Simulation summary

Cu3AsSe4 (P-43m), at 0.5 GPa
functional: PET-OMat-S (machine-learned potential)
atomic volume: 22 Å3/atom

orthorhombic Ba20Bi3Sc8O28 (barium bismuth scandium oxide) (Pmmm)
functional: r2SCAN
atomic volume: 21 Å3/atom

KSe (Immm)
functional: BLYP
atomic volume: 39 Å3/atom

Ca4RhAu (C2/c)
functional: r2SCAN
atomic volume: 28 Å3/atom